Computed values

## K2Co2F7 (space group Ama2)
r2SCAN+U shifted to the HSE06 gap results
n(0): 1.55
ion-clamped dielectric constant: 2.41
refractive index at a wavelength of 589 nm: 1.58
long-wavelength birefringence: 0.041
Δn(589 nm): 0.037
direct optical absorption onset E_onset at 1 μm⁻¹: 3.24 eV

## Y3O3S (space group No. 148)
r2SCAN shifted to the HSE06 gap results
n(0): 2.43
ion-clamped dielectric constant: 5.89
refractive index at a wavelength of 589 nm: 3.08
long-wavelength birefringence: 0.076
Δn(589 nm): 0.024
direct optical absorption onset E_onset at 1 μm⁻¹: 1.83 eV

## C4H12N4O7Zn (space group P-1)
r2SCAN+rVV10 shifted to the HSE06 gap results
n(0): 1.63
ion-clamped dielectric constant: 2.64
refractive index at a wavelength of 589 nm: 1.64
long-wavelength birefringence: 0.069
Δn(589 nm): 0.074
νd: 52

## K3BiBr6 (space group No. 14)
r2SCAN+rVV10 shifted to the HSE06 gap results
n(0): 1.88
ion-clamped dielectric constant: 3.55
refractive index at a wavelength of 589 nm: 1.95
long-wavelength birefringence: 0.009
Δn(589 nm): 0.010
νd: 17

## Pb4Ti3TeO13 (space group No. 160)
r2SCAN shifted to the HSE06 gap results
n(0): 2.44
ion-clamped dielectric constant: 5.98
refractive index at a wavelength of 589 nm: 2.58
long-wavelength birefringence: 0.102
Δn(589 nm): 0.125
direct optical absorption onset E_onset at 1 μm⁻¹: 3.35 eV

## Cu3Fe2(SeO3)6 (space group No. 14)
r2SCAN+U shifted to the HSE06 gap results
n(0): 1.95
ion-clamped dielectric constant: 3.81
refractive index at a wavelength of 589 nm: 2.01
long-wavelength birefringence: 0.092
Δn(589 nm): 0.098
νd: 20

## LuCd2SbO6 (space group No. 146)
r2SCAN shifted to the HSE06 gap results
n(0): 1.99
ion-clamped dielectric constant: 3.96
refractive index at a wavelength of 589 nm: 2.03
long-wavelength birefringence: 0.041
Δn(589 nm): 0.043
νd: 31

## AgBiPtS3 (space group No. 19)
r2SCAN shifted to the HSE06 gap results
n(0): 3.39
ion-clamped dielectric constant: 11.5
refractive index at a wavelength of 589 nm: 4.56
long-wavelength birefringence: 0.311
Δn(589 nm): 1.250
direct optical absorption onset E_onset at 1 μm⁻¹: 1.59 eV

## ErCmS3 (space group Cmcm)
r2SCAN shifted to the HSE06 gap results
n(0): 2.59
ion-clamped dielectric constant: 6.72
refractive index at a wavelength of 589 nm: 2.80
long-wavelength birefringence: 0.103
Δn(589 nm): 0.139
direct optical absorption onset E_onset at 1 μm⁻¹: 2.61 eV

## C5H9NO6P2S (space group No. 2)
r2SCAN+rVV10 shifted to the HSE06 gap results
n(0): 1.72
ion-clamped dielectric constant: 2.96
refractive index at a wavelength of 589 nm: 1.75
long-wavelength birefringence: 0.178
Δn(589 nm): 0.199
νd: 38

## Ag2F3 (space group No. 15)
r2SCAN shifted to the HSE06 gap results
n(0): 2.17
ion-clamped dielectric constant: 4.73
refractive index at a wavelength of 589 nm: 2.75
long-wavelength birefringence: 0.439
Δn(589 nm): 0.928
direct optical absorption onset E_onset at 1 μm⁻¹: 2.35 eV

## C20H26Cl6N6O4Pu (space group No. 2)
r2SCAN shifted to the HSE06 gap + SOC results
n(0): 1.74
ion-clamped dielectric constant: 3.04
refractive index at a wavelength of 589 nm: 1.78
long-wavelength birefringence: 0.319
Δn(589 nm): 0.354
direct optical absorption onset E_onset at 1 μm⁻¹: 3.98 eV

## Li2Ag2MgCl6 (space group No. 12)
r2SCAN shifted to the HSE06 gap results
n(0): 1.80
ion-clamped dielectric constant: 3.23
refractive index at a wavelength of 589 nm: 1.82
long-wavelength birefringence: 0.032
Δn(589 nm): 0.036
νd: 42

## LiGa(SeO3)2 (space group No. 122)
r2SCAN shifted to the HSE06 gap results
n(0): 1.78
ion-clamped dielectric constant: 3.18
refractive index at a wavelength of 589 nm: 1.81
long-wavelength birefringence: 0.065
Δn(589 nm): 0.069
νd: 40

## FrPaF6 (space group No. 148)
r2SCAN shifted to the HSE06 gap + SOC results
n(0): 1.52
ion-clamped dielectric constant: 2.30
refractive index at a wavelength of 589 nm: 1.53
long-wavelength birefringence: 0.020
Δn(589 nm): 0.021
νd: 72

## Na6HgCl8 (space group No. 225)
r2SCAN shifted to the HSE06 gap results
n(0): 1.66
ion-clamped dielectric constant: 2.76
refractive index at a wavelength of 589 nm: 1.69
νd: 34
direct optical absorption onset E_onset at 1 μm⁻¹: 4.68 eV
calculated E_onset − Eg: 0.68 eV

## GeSi7 (space group P-43m)
r2SCAN shifted to the HSE06 gap results
n(0): 3.36
ion-clamped dielectric constant: 11.3
refractive index at a wavelength of 589 nm: 3.79
direct optical absorption onset E_onset at 1 μm⁻¹: 2.89 eV
calculated E_onset − Eg: 1.92 eV
direct optical absorption onset E_onset at 10 μm⁻¹: 3.17 eV

## AgBiIn4S8 (space group No. 160)
r2SCAN shifted to the HSE06 gap results
n(0): 2.73
ion-clamped dielectric constant: 7.43
refractive index at a wavelength of 589 nm: 2.99
long-wavelength birefringence: 0.057
Δn(589 nm): 0.090
direct optical absorption onset E_onset at 1 μm⁻¹: 1.16 eV

## Ca4BiSbI2 (space group No. 10)
r2SCAN+rVV10 shifted to the HSE06 gap results
n(0): 2.56
ion-clamped dielectric constant: 6.54
refractive index at a wavelength of 589 nm: 3.12
long-wavelength birefringence: 0.057
Δn(589 nm): 0.384
direct optical absorption onset E_onset at 1 μm⁻¹: 2.10 eV

## C16H38N4O4 (space group No. 2)
r2SCAN+rVV10 shifted to the HSE06 gap results
n(0): 1.59
ion-clamped dielectric constant: 2.52
refractive index at a wavelength of 589 nm: 1.60
long-wavelength birefringence: 0.063
Δn(589 nm): 0.067
νd: 65

## Na2CrMoO4 (space group No. 10)
r2SCAN+U shifted to the HSE06 gap results
n(0): 2.08
ion-clamped dielectric constant: 4.31
refractive index at a wavelength of 589 nm: 2.15
long-wavelength birefringence: 0.201
Δn(589 nm): 0.245
νd: 17

## Rb3W2Cl9 (space group No. 194)
r2SCAN+U+rVV10 shifted to the HSE06 gap results
n(0): 1.92
ion-clamped dielectric constant: 3.67
refractive index at a wavelength of 589 nm: 1.98
long-wavelength birefringence: 0.071
Δn(589 nm): 0.110
νd: 16

## Sc2NiPtSb2 (space group Pm)
r2SCAN shifted to the HSE06 gap results
n(0): 4.01
ion-clamped dielectric constant: 16.1
refractive index at a wavelength of 589 nm: 4.80
long-wavelength birefringence: 0.031
Δn(589 nm): 0.116
direct optical absorption onset E_onset at 1 μm⁻¹: 1.34 eV

## barium manganese carbonate (space group No. 148)
r2SCAN+U shifted to the HSE06 gap results
n(0): 1.69
ion-clamped dielectric constant: 2.87
refractive index at a wavelength of 589 nm: 1.71
long-wavelength birefringence: 0.175
Δn(589 nm): 0.187
νd: 51